Computed values

GaAlPSb in P3m1 by PBEsol → unit cell volume 98.06 Å³, number of atoms in the cell 4, volume per atom 24.52 Å³
Ge5S4Se in No. 166 by N12 → unit cell volume (hexagonal axes) 587.3 Å³, number of formula units Z 3
CdSnSe2 in P4/mmm by r2SCAN → unit cell volume (4 atoms) 99.94 Å³, volume per atom 24.99 Å³
InAl3N3As in Cm by PET-OMat-S (machine-learned potential) → unit cell volume (Z = 2) 271.2 Å³, volume per atom 16.95 Å³
intermetallic Mg2Ag5Al in No. 123 by LDA → unit cell volume (Z = 1) 129.4 Å³
titanium ditelluride in No. 186 by rVV10 → unit cell volume 170.2 Å³, number of atoms in the cell 6
intermetallic LaCoRh in No. 74 by PET-OMat-S (machine-learned potential) (remark: not the ground state) → unit cell volume 211.8 Å³, number of formula units Z 4
CrB-type NiHf by r2SCAN → unit cell volume 127.9 Å³, number of formula units Z 4, volume per atom 15.98 Å³
rhombohedral indium monoselenide by BEEF-vdW → unit cell volume (hexagonal axes, 12 atoms) 397.1 Å³
AgBa2O2I in No. 166 by PBEsol → unit cell volume (hexagonal axes, 18 atoms) 499.3 Å³
GeSiN2O in No. 9 by MACE-MPA-0+D3(BJ) (machine-learned potential) → unit cell volume (Z = 4) 257.4 Å³
barium strontium titanium oxide (BaSr2Ti3O9) in No. 164 by PBEsol → unit cell volume 183.3 Å³, number of formula units Z 1
Sb4PI in No. 99 by optB88-vdW → unit cell volume 186.2 Å³, number of atoms in the cell 6
L12 Ni3Mn by r2SCAN → unit cell volume 44.68 Å³, number of atoms in the cell 4, volume per atom 11.17 Å³
strontium titanium oxide (SrTiO2) in No. 166 by r²SCAN+U → unit cell volume (hexagonal axes, 12 atoms) 160.0 Å³
potassium silver yttrium chloride (KAg2YCl6) in No. 148 by PBEsol → unit cell volume (hexagonal axes, 30 atoms) 867.9 Å³
CdMgTe2 in P3m1 by PBE → unit cell volume (4 atoms) 141.7 Å³, volume per atom 35.42 Å³
ZnHF in F-43m by PET-MAD-S 1.6 (machine-learned potential) → unit cell volume 116.5 Å³, number of atoms in the cell 12
SrCd2Au2Al2 in R-3m by r2SCAN → unit cell volume (hexagonal axes) 470.8 Å³, number of formula units Z 3
ZnMn4SiC2 in No. 187 by r2SCAN → unit cell volume (8 atoms) 87.36 Å³, volume per atom 10.92 Å³
SmHO2 in No. 11 by r2SCAN → unit cell volume (Z = 2) 95.83 Å³
AgCuIn2Te2Se2 in C2 by r²SCAN+rVV10 → unit cell volume (Z = 2) 457.9 Å³, volume per atom 28.62 Å³
cubic BaTiO3 in Pm-3m by PW91 → unit cell volume 64.92 Å³, number of formula units Z 1
SbB3N4 in Imm2 by PBE+D3(BJ) → unit cell volume (16 atoms) 208.9 Å³